Computed values

GaTlF6 in R-3 by DFT (r2SCAN) -> lowest zone-center optical phonon frequency (negative if imaginary) 120.8 cm-1, average electronic part of the relative permittivity 2.554, direction-averaged n(0) 1.598
LiBaAs in P-6m2, hexagonal, at 600 kelvin by r2SCAN+rVV10 -> a-axis κph within one 100 nm crystallite 1.4 W/(m K), κL along b in a single 100 nm grain 1.4 W/(m K), lattice thermal conductivity along the c axis within a single 100 nm grain 1.6 W/(m K)